First-principles data

| Formula | Symmetry | Functional | Result |
|---|---|---|---|
| marcasite-type OsAs₂ | - | r²SCAN | volume of the conventional unit cell 102.4 Å³; number of atoms in the cell 6 |
| Cu2InAlSe4 | I-4 | HSE06 | unit cell volume 374.0 Å³; number of formula units Z 2; volume per atom 23.37 Å³ |
| LaThP₂ | R3̄m | r²SCAN | unit-cell volume (hexagonal axes, Z = 3) 317.6 Å³ |
| C₁₇H₁₅BrO | P2₁ | r²SCAN+rVV10 | cell volume V 682.7 Å³; number of atoms in the cell 68; volume per atom 10.04 Å³ |
| In₄Co | Ibam | PET-OMat-S (machine-learned potential) | volume of the conventional unit cell 460.2 Å³; number of formula units Z 4; volume per atom 23.01 Å³ |
| KMn₂O₄ | P2₁ | r²SCAN+U | conventional cell volume (Z = 2) 247.8 Å³ |
| Cr₂GaC | P6₃/mmc | HSEsol | cell volume V 94.24 Å³; number of atoms in the cell 8; volume per atom 11.78 Å³ |
| ZnIn₂CrCl₆ | Cm | r²SCAN+U+rVV10 | unit-cell volume (20 atoms) 524.4 Å³; volume per atom 26.22 Å³ |
| BAlAsSb | R3m | GGA-PBEsol | volume of the conventional unit cell (hexagonal axes) 246.2 Å³; number of formula units Z 3 |
| KMg₄BiSb₂ | R3̄m | r²SCAN+rVV10 | unit cell volume (hexagonal axes, Z = 3) 735.4 Å³; volume per atom 30.64 Å³ |
| Li4Ge4Ta3NbO20 | Pm | SevenNet-l3i5 (machine-learned potential) | unit cell volume 405.5 Å³; number of formula units Z 1; volume per atom 12.67 Å³ |
| PbI₂ | C2/m | GGA-PBE | unit cell volume (30 atoms) 1489 Å³ |